According to r²SCAN, La<sub>2</sub>Pd<sub>4</sub>Sb<sub>3</sub>P (P-4m2) has a mean interband ε2 from 800 to 2500 nm of 32.
At the r²SCAN level, Zr2NiGe2 (C2/m) shows a mean interband ε2 from 800 to 2500 nm of 29.
At the r²SCAN level, SmFeB<sub>4</sub> (Pbam) shows a mean interband ε2 from 800 to 2500 nm of 27.
At the r²SCAN level, MgHfSn2 (R-3m) shows a mean interband ε2 from 800 to 2500 nm of 19.